Simulation summary

formula, space group, functional, result, experiment
tetragonal lithium lanthanum fluoride LiLaF4, I-4, r2SCAN, mass per unit volume 4.28 g/cm³; E_coh 5.37 eV/atom, -
Sc2TcRu3, P63/mmc, r2SCAN, mass per unit volume 8.35 g/cm³; E_coh 5.92 eV/atom; DOS at EF 0.987 per eV per atom, -
rhombohedral manganese technetium oxide MnTcO3, R-3, r2SCAN+U+rVV10, mass per unit volume 5.95 g/cm³, -
CoSbTe, Pmn21, r2SCAN, mass per unit volume 8.16 g/cm³; E_coh 3.36 eV/atom; DOS at EF 0.225 per eV per atom, "CoSbTe (marcasite type, Pnnm): density 8.11 g/cm³ (298 K, X-ray density)"
hexagonal intermetallic PdTl, P63/mmc, r2SCAN, mass per unit volume 11.92 g/cm³; E_coh 3.30 eV/atom; DOS at EF 0.33 per eV per atom, -
OsO3F2, Ima2, r2SCAN+rVV10, mass per unit volume 5.08 g/cm³; energy relative to competing phases 25 meV/atom; E_coh 4.48 eV/atom, -
AgGaSe2, Pna21, PBE, mass per unit volume 5.40 g/cm³; E_coh 3.05 eV/atom, "AgGaSe2 (I-42d): cohesive energy 3.651 eV per atom (mass spectrometry); AgGaSe2 (chalcopyrite, I-42d): density 5.84 g/cm³ (X-ray)"
TmOBr, P4/mmm, r2SCAN, mass per unit volume 6.63 g/cm³; energy relative to competing phases 526 meV/atom, -